We ran r²SCAN on Pb1 S4 Se2 Sn5 [No. 5] and found that its volume of the unit cell (Z = 2) is 629.1 Å³ and its volume per atom is 26.21 Å³. We ran PBE+U on La1 Mn1 O6 Te1 [No. 9] and found that its cell volume V is 502.2 Å³ and its number of atoms in the cell is 36. We ran r²SCAN on Al1 Hf4 N3 [No. 221] and found that its volume of the unit cell is 108.8 Å³ and its number of atoms in the cell is 8. When Al1 Ga1 Mg1 Te4 [No. 82] is calculated with r²SCAN+rVV10, the unit cell volume (Z = 2) is 449.8 Å³. We ran PET-OMAD-S (machine-learned potential) on SrMgCr2O8 [I-4m2] and found that its unit cell volume (Z = 2) is 320.2 Å³. When Al2 C2 Hf3 V1 [No. 156] is calculated with GGA-PBEsol, the cell volume is 120.8 Å³ and the number of atoms in the cell is 8. We ran r²SCAN+rVV10 on P6 Rb7 Se21 Th2 [No. 2] and found that its unit-cell volume is 2199 Å³ and its number of atoms in the cell is 72. When Ba1 Cd1 La2 [No. 99] is calculated with r²SCAN+SOC, the cell volume V is 153.8 Å³ and the number of formula units Z is 1. We ran vdW-DF-cx on Nb1 Sb1 Si1 [No. 129] and found that its conventional cell volume is 108.4 Å³ and its number of atoms in the cell is 6. We ran GGA-PBEsol on C1 Se4 Sn1 [No. 12] and found that its unit-cell volume is 572.8 Å³, its number of formula units Z is 4 and its volume per atom is 23.87 Å³. We ran r²SCAN-L on orthorhombic ZnAs and found that its volume of the unit cell (16 atoms) is 313.3 Å³. When Ag1 Pt5 [No. 123] is calculated with EAM (force field), the unit cell volume is 91.24 Å³, the number of atoms in the cell is 6 and the volume per atom is 15.21 Å³. When Mn4Ni9Ge3 [Pm-3m] is calculated with r²SCAN+rVV10, the unit cell volume (16 atoms) is 187.0 Å³. When BaPt2 [Fd-3m] is calculated with LDA, the conventional cell volume is 482.4 Å³, the number of formula units Z is 8 and the volume per atom is 20.10 Å³. When Ge5 La2 Rh3 [No. 72] is calculated with r²SCAN, the unit cell volume is 754.0 Å³ and the number of atoms in the cell is 40. When Mo2 Nb1 Ti2 [No. 166] is calculated with revTPSS, the unit-cell volume (hexagonal axes, 15 atoms) is 242.1 Å³ and the volume per atom is 16.14 Å³.